First-principles data

CoIrAl [F-43m], up-up-down magnetic order by PBEsol+SOC -> calculated energy gap 0.00 eV
Na4Tb3PuS8 [R-3m] by r2SCAN (remark: 4f levels left out) -> calculated energy gap 0.98 eV
ordered In0.75Al0.25Sb [P-43m] by DD-r²SCANH with spin-orbit coupling -> calculated energy gap 0.68 eV
UFeAl2 [Cmcm] by r2SCAN -> calculated energy gap 0.00 eV
ZrMoN [Pmn21], on the lattice of TiMoN by HSE06 -> calculated energy gap 0.00 eV
Cd2Zn4S3Se3 [P3m1], +0.5% biaxial strain in the (10-10) plane by DD-RSH-CAM -> calculated energy gap 2.17 eV
Bi3ScO7 [C2221] by HSE06 -> calculated energy gap 0.10 eV
YOS [Cmce] by HSE06 -> calculated energy gap 2.17 eV